First-principles data

We ran r2SCAN on Si$_5$C$_4$Ge (No. 8) and found that its cell volume (20 atoms) is 239.0 Å³.
We ran PET-OMat-S (machine-learned potential) on Ba2MgTeO6 (Fm-3m) and found that its volume of the conventional unit cell is 559.6 Å³ and its number of formula units Z is 4.
We ran PBE on Zn$_2$BaCTe (No. 156) and found that its volume of the conventional unit cell (Z = 1) is 113.9 Å³ and its volume per atom is 22.78 Å³.
We ran r2SCAN on CaGaF5 (C2/c) and found that its unit-cell volume is 391.7 Å³ and its number of atoms in the cell is 28.
We ran HSE06 on TaHfN (No. 65) and found that its unit cell volume (12 atoms) is 172.1 Å³ and its volume per atom is 14.34 Å³.
When HfTiSi (P-62m) is calculated with HISS, the unit cell volume is 152.4 Å³ and the number of atoms in the cell is 9.
When Ru$_6$Nb$_2$Ta$_3$Ti (No. 99) is calculated with optB88-vdW, the volume of the unit cell (12 atoms) is 190.3 Å³.
We ran r2SCAN on NpSrLi$_2$F$_8$ (No. 5) and found that its unit-cell volume (Z = 2) is 314.6 Å³.
When MgAgAs-type PtLuSb is calculated with optB88-vdW, the cell volume is 283.1 Å³ and the number of atoms in the cell is 12.
When Zr6PdZn5 (Immm) is calculated with r2SCAN, the unit cell volume is 443.0 Å³, the number of atoms in the cell is 24 and the volume per atom is 18.46 Å³.
When Na4BaSb2 (R-3m) is calculated with PBEsol+D3(BJ), the unit-cell volume (hexagonal axes, Z = 3) is 606.0 Å³.
We ran LDA on PtSn$_2$NbS$_8$ (No. 10) and found that its volume of the conventional unit cell (Z = 1) is 240.2 Å³.
We ran PBE on CdMg$_3$Ge$_4$O$_8$ (No. 6) and found that its cell volume (16 atoms) is 241.9 Å³.
We ran PET-OMAD-S (machine-learned potential) on La3Y2LuSb3Bi3 (Cm) and found that its unit cell volume is 769.0 Å³ and its number of atoms in the cell is 24.
When Sn$_2$S$_3$Te (No. 156) is calculated with LDA, the unit-cell volume is 141.1 Å³, the number of atoms in the cell is 6 and the volume per atom is 23.51 Å³.
We ran r2SCAN on Rh$_9$MoNb$_2$ (No. 123) and found that its unit cell volume is 171.8 Å³ and its number of atoms in the cell is 12.